| Compound | Space group | Method | Crystallographic density D_x [g cm⁻³] | Average nearest-neighbor distance [Å] | Cell length a [Å] | Unit-cell parameter c [Å] | Average distance from the Ta site to its 14 nearest neighbors [Å] |
|---|---|---|---|---|---|---|---|
| Ta3Mo2 | R-3m, no. 166 | r2SCAN | 14.41 | 2.751 | 4.530 | 14.29 | 2.990 |